Simulation summary

C7H8O9PbS (space group P-1) / r2SCAN+rVV10 / electrons per atom (filled shells, C 2p): 2.6 / band centre from the valence band top (filled shells, C 2p): -5.33 eV / electrons per atom (filled shells, O 2p): 4.8 / band centre from the valence band top (filled shells, O 2p): -4.17 eV / electrons per atom (filled shells, S 3p): 1.5 / band centre from the valence band top (filled shells, S 3p): -7.27 eV
I41md TaP(001) on P-6m2 TaN(10-10) / r2SCAN+rVV10 / shortest distance across: 2.03 Å
SrCuScTe3 (space group P2_1/m) / r2SCAN+rVV10 / hole mass (along b): 0.23 m_e / hole mass (at 11° from [101]): 1.1 m_e / hole mass (at 6° from [10−1]): 6.4 m_e
Ba0.8Sr2.2V2O8 (space group R-3m), random solid solution / r2SCAN (remark: The cell didn't keep the structure that is given, since the atoms of one kind of site moved 0.18 Å together, so its values are those of a distorted form) / volume: 14.6 Å³ per atom
Bi2InTe3SeCl (space group Cm) / PBEsol (remark: doubtful) / hole mass (harmonic mean over directions): 0.323 m_e
V2ReMn (space group P4/mmm) / r2SCAN / largest atomic moment: 2.76 μB / magnetisation: 0.10 T / size of the spin polarisation at Fermi level: 15 %
Pd2Si (space group P-62m) / AM05 / longitudinal speed of sound: 5.43 km/s / transverse speed of sound: 2.47 km/s / Debye temperature: 337 K [measured: Debye temperature 337 K (calorimetric, low-temperature specific heat)]
orthorhombic Ba2SiO4 (space group Pnma) / r2SCAN / bulk modulus: 80 GPa
NaCuHgHfSSe3 (space group P1) / PBEsol / lowest optical phonon at the zone centre (negative if imaginary): 31.18 cm⁻¹
Ca2MgAu3Al4 (space group P-4m2) / r2SCAN / elastic constant (C11): 93.0 GPa / elastic constant (C12): 62.2 GPa / elastic constant (C13): 71.1 GPa / elastic constant (C33): 105 GPa / elastic constant (C44): 33.1 GPa / elastic constant (C66): 34.6 GPa
Nb (space group Im-3m), dilute Ge solute / r2SCAN (remark: it replaces Nb) / heat of solution from its element: -1.00 eV / heat of solution at saturation: 0.53 eV / change of volume: -3.7 Å³ per solute atom / strongest binding with a neighbouring vacancy: 0.47 eV
Sc4AsS4 (space group C2/m), under uniaxial strain of +1.5% in the [100] direction / PBEsol / density of states within about 0.2 eV of the Fermi level: 0.254 states/eV per atom / energy relative to the unstrained cell: 1.376 meV/atom / uniaxial stress, positive in tension: 1.465 GPa
InAl4N5 (space group I-4), (100) surface, 10.6 Å film / HISS / surface electron affinity: 4.43 eV
NbNiSi (space group Imma) / HISS / density of states within about 0.2 eV of the Fermi level: 0.383 states/eV per atom
TaPt9In2 (space group P4/mmm) / r2SCAN / states at Fermi level with spin-orbit coupling: 0.43 per eV per atom
Na6Si2S7 (space group C2/c) / r2SCAN + SOC / valence spin splitting: 0.00 meV / valence spin splitting coefficient α: 0.00 eV Å / conduction spin splitting: 0.00 meV / conduction spin splitting coefficient α: 0.00 eV Å